Calculations on an O interstitial in Tm3B5O12 [Pmna, #53] with HSE06 (remark: 4f levels left out) yield a transition level above valence band (+2/+1) of 0.86 eV, a transition level below conduction band (+2/+1) of 6.31 eV, a transition level above valence band (+1/0) of 0.92 eV, a transition level below conduction band (+1/0) of 6.25 eV, a transition level above valence band (0/-1) of 3.70 eV and a transition level below conduction band (0/-1) of 3.47 eV.

Calculations on an O interstitial in hafnium dioxide (HfO2) [Pca21, #29] with r²SCAN yield a transition level above valence band (0/-2) of 1.52 eV.

With DD-RSH-CAM, we obtain for the O vacancy in ordered Hf0.5Ti0.5O2 [I-4m2, #119] (4e Wyckoff site, (x, y, z) = (0, 0, 0.21)) (remark: further charges may be stable; By its imaginary polar vibration the perfect crystal would distort at 0 K, and these numbers are for the undistorted form) a transition level above valence band (+2/+1) of 3.86 eV.

With HSE06, we obtain for a Se-for-Al substitution in a-Al40O60 (mean value for the sites sampled) (remark: this method failed its lab check; a learned potential made the glass) a transition level above valence band (+3/+1) of 0.23 eV and a transition level below conduction band (+3/+1) of 5.23 eV.

With r²SCAN, we obtain for a Zr-for-La substitution complexed with an Al-for-La substitution in A-type lanthanum(III) oxide (remark: the host may rearrange around Al_La–Zr_La(+2)) a transition level above valence band (+2/+1) of -0.16 eV.

Calculations on Mg vacancy in BaMg2Sb2 [P-3m1] with r²SCAN+rVV10 with HSE06 band edges yield a transition level above valence band (-1/-2) of 0.29 eV and a transition level below conduction band (-1/-2) of 1.07 eV.

Calculations on a F-for-O substitution in indium digermanate (In2Ge2O7) [Fd-3m, #227] (at (0.42, 0.12, 0.12), Wyckoff 48f) with HSE06 (remark: further charges may be stable) yield a transition level above valence band (+1/0) of 3.09 eV and a transition level below conduction band (+1/0) of 0.00 eV.

Calculations on a F-for-Se substitution in bismuth copper selenium oxide (BiCuOSe) [P4/nmm, #129] with HSE06 yield a transition level above valence band (+1/0) of 1.13 eV and a transition level below conduction band (+1/0) of 0.00 eV.

With DD-RSH-CAM, we obtain for a Sn-for-Sb substitution in Ge3Sb2O9 [P63/m, #176] a transition level above valence band (+1/0) of 1.52 eV, a transition level below conduction band (+1/0) of 4.32 eV, a transition level above valence band (0/-1) of 2.51 eV and a transition level below conduction band (0/-1) of 3.34 eV.

With HSE06, we obtain for an interstitial H atom in c-boron nitride a transition level above valence band (+1/0) of 3.92 eV, a transition level below conduction band (+1/0) of 1.87 eV, a transition level above valence band (0/-1) of 3.96 eV and a transition level below conduction band (0/-1) of 1.83 eV.

Calculations on C on O's site next to Sr on Zr's site in monoclinic ZrO2 [P21/c] with r²SCAN yield a transition level above valence band (+2/0) of 2.50 eV, a transition level above valence band (0/-1) of 2.50 eV, a transition level above valence band (-1/-2) of 2.83 eV and a transition level above valence band (-2/-4) of 3.10 eV.

Calculations on a Tm-for-Zn substitution in ordered Mg0.5Zn0.5O [P3m1, #156] with HSE06 (remark: 4f levels left out) yield a transition level above valence band (+1/0) of 3.46 eV and a transition level below conduction band (+1/0) of 0.08 eV.

With r²SCAN with HSE06 band edges, we obtain for the Ga vacancy in Ba4Ga2O7 [P21/c, #14] (4e Wyckoff site, (x, y, z) = (0.07, 0.07, 0.2)) a transition level above valence band (+3/+2) of 0.41 eV, a transition level below conduction band (+3/+2) of 4.64 eV, a transition level above valence band (+2/+1) of 0.96 eV, a transition level below conduction band (+2/+1) of 4.08 eV, a transition level above valence band (+1/0) of 1.51 eV and a transition level below conduction band (+1/0) of 3.53 eV.

With DD-RSH-CAM, we obtain for antisite N on the O sublattice in BaSi6ON8 [Imm2, #44] (remark: further charges may be stable) a transition level above valence band (0/-1) of 2.28 eV and a transition level below conduction band (0/-1) of 4.44 eV.

With HSE06, we obtain for the Mg vacancy in Na2Mg2NiH6 [Pnma, #62] a transition level above valence band (0/-1) of 0.31 eV, a transition level below conduction band (0/-1) of 2.29 eV, a transition level above valence band (-1/-2) of 1.30 eV and a transition level below conduction band (-1/-2) of 1.30 eV.

With DD-RSH-CAM, we obtain for Ba vacancy in Ba2ZrTiO6 [Fm-3m] a transition level above valence band (+2/+1) of 1.01 eV and a transition level below conduction band (+2/+1) of 3.87 eV.